{"compound": "CsThS2F", "space_group": "P21/m", "method": "r²SCAN+rVV10", "m_e*[010] [m0]": 0.75, "m_e* along c [m0]": 1.1}
{"compound": "KBaGaF6", "space_group": "P312", "method": "DFT-r2SCAN", "m_n* parallel to the (001) plane [m0]": 0.57, "m_e* along c [m0]": 0.56}
{"compound": "Mn3GeCl8", "space_group": "R-3m", "method": "r²SCAN+U+rVV10", "m_n* parallel to the (001) plane [m0]": 1.7}
{"compound": "LiTlSiF6", "space_group": "P312", "method": "DFT-r2SCAN", "m_n* parallel to the (001) plane [m0]": 0.74, "m_e* along c [m0]": 1.8}
{"compound": "Na2MgCl4", "space_group": "Pbam", "method": "DFT-r2SCAN", "m_e* along c [m0]": 0.39, "effective mass of electrons along the crystallographic a axis [m0]": 0.41, "m_e*[010] [m0]": 0.42}
{"compound": "Na2MnSnSe4", "space_group": "I-4", "method": "r²SCAN+rVV10", "m_n* parallel to the (001) plane [m0]": 0.41, "m_e* along c [m0]": 1.3}
{"compound": "C12H8Cl2N2Pb", "space_group": "C2/c", "method": "r²SCAN+rVV10", "effective electron mass along a* [m0]": 1.5, "m_e* along c [m0]": 1.8, "m_e*[010] [m0]": 2.2}
{"compound": "KY(SO4)2", "space_group": "R-3", "method": "DFT-r2SCAN", "m_n* parallel to the (001) plane [m0]": 4.6}
{"compound": "NaCaZnScSi4O12", "space_group": "C2", "method": "DFT-r2SCAN", "conduction-band effective mass at 20° from [10−1] [m0]": 0.45, "m_e*[010] [m0]": 0.48, "conduction-band effective mass at 15° from [101] [m0]": 0.50}
{"compound": "Sr2AcPaSb4", "space_group": "P2/m", "method": "r²SCAN+rVV10", "conduction-band effective mass at 4° from [101] [m0]": 0.85, "m_e*[010] [m0]": 0.90, "conduction-band effective mass at 4° from [10−1] [m0]": 5.4}
{"compound": "ordered CeBr0.5Cl2.5", "space_group": "Pm", "method": "r²SCAN+U", "m_e*[010] [m0]": 30}
{"compound": "Cs2V4O9", "space_group": "I-42d", "method": "r²SCAN+U", "m_n* parallel to the (001) plane [m0]": 29}